1. Ag in Cu: DFT-r2SCAN concentration derivative of the stacking fault energy -0.428 mJ/m² per at.%, SFE of the solute-free matrix 51.1 mJ/m², volume change per dissolved impurity atom 6.21 Å3